DFT results

Q: What does r2SCAN give for the (001) surface of Ge2NRu2Sr2 (space group C2/m) (Sr-terminated, with Ge beneath)?
A: The tensile surface stress averaged over directions is 0.8 N/m.

Q: What does r²SCAN+U give for the (100) surface of SmTiO3 (space group Pnma) (ending in 2 O over Sm) (remark: 4f levels left out)?
A: The tensile surface stress averaged over directions is 1.0 N/m.

Task: estimate the r2SCAN result for the (0001) surface of CrMn3S6 (space group R-3) (terminated by half a plane of Cr, with 3 S beneath).
Answer: tensile surface stress averaged over directions 0.3 N/m

Task: estimate the r2SCAN result for the (10-11) surface of AgNiPt2 (space group R-3m) (terminated by half a plane of Ag, with Pt beneath).
Answer: tensile surface stress averaged over directions 2.0 N/m